Simulation summary

1. Sr3P2S8 (P-3m1): r2SCAN electron density of states mass 0.54 m_e, effective density of conduction states at 300 K 9.9e+18 per cm³, distance to the next conduction band 0.59 eV, hole mass 0.76 m_e, hole density of states mass 1.6 m_e, effective density of valence states at 300 K 5e+19 per cm³
2. Sc3MoN4 (P2/c): r2SCAN electron density of states mass 1.4 m_e, effective density of conduction states at 300 K 4.2e+19 per cm³, distance to the next conduction band of its spin 0.26 eV, hole mass 1.0 m_e, hole density of states mass 1.2 m_e, effective density of valence states at 300 K 3.3e+19 per cm³
3. RbNbWO6 (rubidium niobium tungsten oxide) (Imma, orthorhombic): r2SCAN electron density of states mass 1.0 m_e, effective density of conduction states at 300 K 2.6e+19 per cm³, distance to the next conduction band 0.04 eV, hole mass 2.2 m_e, hole density of states mass 5.5 m_e, effective density of valence states at 300 K 3.2e+20 per cm³
4. Ca4CdF10 (R-3m): r2SCAN electron density of states mass 1.3 m_e, effective density of conduction states at 300 K 3.7e+19 per cm³, distance to the next conduction band 2.48 eV, hole mass 8.8 m_e, hole density of states mass 12 m_e, effective density of valence states at 300 K 1.1e+21 per cm³
5. spinel MgAl2S4: r2SCAN electron density of states mass 0.84 m_e, effective density of conduction states at 300 K 1.9e+19 per cm³, distance to the next conduction band 0.00 eV, hole mass 1.0 m_e, hole density of states mass 7.5 m_e, effective density of valence states at 300 K 5.2e+20 per cm³
6. Rb2PdCrS4 (rubidium palladium chromium sulfide) (Fddd, orthorhombic): r²SCAN+rVV10 electron density of states mass 7.1 m_e, effective density of conduction states at 300 K 4.7e+20 per cm³, distance to the next conduction band 0.00 eV, hole mass 1.4 m_e, hole density of states mass 2.3 m_e, effective density of valence states at 300 K 9e+19 per cm³
7. Ca2AlGeP (P21/m): r2SCAN electron density of states mass 0.39 m_e, effective density of conduction states at 300 K 6e+18 per cm³, distance to the next conduction band 0.96 eV, hole mass 0.28 m_e, hole density of states mass 0.62 m_e, effective density of valence states at 300 K 1.2e+19 per cm³
8. KNaBe2F6 (potassium sodium beryllium fluoride) (C2/c, monoclinic): r2SCAN electron density of states mass 0.60 m_e, effective density of conduction states at 300 K 1.2e+19 per cm³, distance to the next conduction band 2.67 eV, hole mass 20 m_e, hole density of states mass 26 m_e, effective density of valence states at 300 K 3.3e+21 per cm³
9. Fr2MnSe2 (francium manganese selenide) (Ibam, orthorhombic): r²SCAN+rVV10 electron density of states mass 0.26 m_e, effective density of conduction states at 300 K 3.4e+18 per cm³, distance to the next conduction band of its spin 0.49 eV, hole mass 6.2 m_e, hole density of states mass 8.7 m_e, effective density of valence states at 300 K 6.5e+20 per cm³
10. schneiderhöhnite (Fe4As5O13): r²SCAN+U electron density of states mass 10 m_e, effective density of conduction states at 300 K 8.1e+20 per cm³, distance to the next conduction band of its spin 0.08 eV, distance to the conduction bottom of the other spin 0.20 eV, hole density of states mass 12 m_e, effective density of valence states at 300 K 1e+21 per cm³
11. Pb3O(BO3)F (Pbcm): r²SCAN+rVV10 electron density of states mass 0.87 m_e, effective density of conduction states at 300 K 2e+19 per cm³, distance to the next conduction band 0.42 eV, hole mass 1.6 m_e, hole density of states mass 1.8 m_e, effective density of valence states at 300 K 5.9e+19 per cm³
12. CePaSi2O8 (I-4m2): r2SCAN electron density of states mass 8.8 m_e, effective density of conduction states at 300 K 6.5e+20 per cm³, distance to the next conduction band of its spin 0.12 eV, distance to the conduction bottom of the other spin 0.33 eV, hole mass 44 m_e, hole density of states mass 16 m_e
13. Co3VSe4 (cobalt vanadium selenide) (R3m, rhombohedral): r2SCAN electron density of states mass 12 m_e, effective density of conduction states at 300 K 1.1e+21 per cm³, distance to the next conduction band of its spin 0.00 eV, hole mass 4.9 m_e, hole density of states mass 8.7 m_e, effective density of valence states at 300 K 6.4e+20 per cm³
14. SrGeTeO6 (P312): r2SCAN electron density of states mass 0.49 m_e, effective density of conduction states at 300 K 8.6e+18 per cm³, distance to the next conduction band 2.82 eV, hole mass 8.0 m_e, hole density of states mass 22 m_e, effective density of valence states at 300 K 2.5e+21 per cm³
15. AcHAt2 (R3m, rhombohedral): r²SCAN+rVV10 electron density of states mass 0.91 m_e, effective density of conduction states at 300 K 2.2e+19 per cm³, distance to the next conduction band 0.53 eV, hole mass 1.6 m_e, hole density of states mass 3.8 m_e, effective density of valence states at 300 K 1.9e+20 per cm³
16. TlCeMo2O8 (P-3m1): r²SCAN+U electron density of states mass 3.2 m_e, effective density of conduction states at 300 K 1.5e+20 per cm³, distance to the next conduction band of its spin 0.00 eV, distance to the conduction bottom of the other spin 0.04 eV, hole density of states mass 24 m_e, effective density of valence states at 300 K 2.9e+21 per cm³
17. K2SnF6 (P42/mnm): r2SCAN electron density of states mass 0.73 m_e, effective density of conduction states at 300 K 1.6e+19 per cm³, distance to the next conduction band 0.74 eV, hole mass 27 m_e, hole density of states mass 15 m_e, effective density of valence states at 300 K 1.5e+21 per cm³
18. Gd(SeO3)Cl (Pnma): r2SCAN electron density of states mass 40 m_e, effective density of conduction states at 300 K 6.4e+21 per cm³, distance to the next conduction band of its spin 0.00 eV, hole mass 5.0 m_e, hole density of states mass 5.7 m_e, effective density of valence states at 300 K 3.4e+20 per cm³
19. C11H14BrNO3 (P21, monoclinic): r²SCAN+rVV10 electron density of states mass 15 m_e, effective density of conduction states at 300 K 1.5e+21 per cm³, distance to the next conduction band 0.00 eV, hole mass 19 m_e, hole density of states mass 14 m_e, effective density of valence states at 300 K 1.3e+21 per cm³
20. KCu3Se2 (potassium copper selenide) (C2/m, monoclinic): r2SCAN electron density of states mass 0.20 m_e, effective density of conduction states at 300 K 2.3e+18 per cm³, distance to the next conduction band 0.83 eV, hole mass 0.70 m_e, hole density of states mass 2.7 m_e, effective density of valence states at 300 K 1.1e+20 per cm³
21. LiAgBr2 (lithium silver bromide) (P3m1, trigonal): r²SCAN+rVV10 electron density of states mass 0.33 m_e, effective density of conduction states at 300 K 4.7e+18 per cm³, distance to the next conduction band 2.79 eV, hole mass 2.1 m_e, hole density of states mass 3.9 m_e, effective density of valence states at 300 K 2e+20 per cm³
22. Li2UMo2O10 (lithium uranium molybdenum oxide) (P-1, triclinic): r2SCAN electron density of states mass 37 m_e, effective density of conduction states at 300 K 5.7e+21 per cm³, distance to the next conduction band 0.14 eV, hole mass 15 m_e, hole density of states mass 15 m_e, effective density of valence states at 300 K 1.4e+21 per cm³
23. MgFeSi2O6 (C2/c, monoclinic): r²SCAN+U electron density of states mass 0.44 m_e, effective density of conduction states at 300 K 7.4e+18 per cm³, distance to the next conduction band of its spin 0.22 eV, hole mass 29 m_e, hole density of states mass 14 m_e, effective density of valence states at 300 K 1.3e+21 per cm³
24. Na2Nb2Se3S (P3m1, trigonal): r2SCAN electron density of states mass 2.1 m_e, effective density of conduction states at 300 K 7.8e+19 per cm³, distance to the next conduction band 0.50 eV, hole mass 0.72 m_e, hole density of states mass 0.72 m_e, effective density of valence states at 300 K 1.5e+19 per cm³
25. K2Na2TeS (P4mm): r²SCAN+rVV10 electron density of states mass 0.29 m_e, effective density of conduction states at 300 K 3.9e+18 per cm³, distance to the next conduction band 1.43 eV, hole mass 1.3 m_e, hole density of states mass 10 m_e, effective density of valence states at 300 K 8.2e+20 per cm³
26. Rb3Sr2PuO6 (rubidium strontium plutonium oxide) (C2/m, monoclinic): r2SCAN electron density of states mass 27 m_e, effective density of conduction states at 300 K 3.6e+21 per cm³, distance to the next conduction band of its spin 0.39 eV, hole mass 12 m_e, hole density of states mass 9.5 m_e, effective density of valence states at 300 K 7.3e+20 per cm³
27. CaNiGe2O6 (C2/c): r²SCAN+U electron density of states mass 0.39 m_e, effective density of conduction states at 300 K 6e+18 per cm³, distance to the next conduction band of its spin 1.10 eV, hole mass 7.0 m_e, hole density of states mass 7.3 m_e, effective density of valence states at 300 K 5e+20 per cm³
28. FrAgAu2S2 (francium silver gold sulfide) (C2/m, monoclinic): r²SCAN+rVV10 electron density of states mass 0.41 m_e, effective density of conduction states at 300 K 6.6e+18 per cm³, distance to the next conduction band 0.50 eV, hole mass 0.52 m_e, hole density of states mass 0.54 m_e, effective density of valence states at 300 K 9.9e+18 per cm³
29. Ba2GaTaO6 (barium gallium tantalum oxide) (Fm-3m, cubic): r2SCAN electron density of states mass 6.3 m_e, effective density of conduction states at 300 K 3.9e+20 per cm³, distance to the next conduction band 0.00 eV, hole mass 2.0 m_e, hole density of states mass 6.9 m_e, effective density of valence states at 300 K 4.5e+20 per cm³
30. TeSeI2 (Cm): r²SCAN+rVV10 electron density of states mass 0.42 m_e, effective density of conduction states at 300 K 6.7e+18 per cm³, distance to the next conduction band 0.87 eV, hole mass 0.58 m_e, hole density of states mass 1.8 m_e, effective density of valence states at 300 K 5.9e+19 per cm³
31. C12H24N6O6S4 (P-1, triclinic): r²SCAN+rVV10 electron density of states mass 6.4 m_e, effective density of conduction states at 300 K 4.1e+20 per cm³, distance to the next conduction band 1.03 eV, hole mass 15 m_e, hole density of states mass 11 m_e, effective density of valence states at 300 K 9e+20 per cm³
32. SrHgAs2O7 (P-1, triclinic): r2SCAN electron density of states mass 0.41 m_e, effective density of conduction states at 300 K 6.5e+18 per cm³, distance to the next conduction band 1.87 eV, hole mass 2.9 m_e, hole density of states mass 7.0 m_e, effective density of valence states at 300 K 4.6e+20 per cm³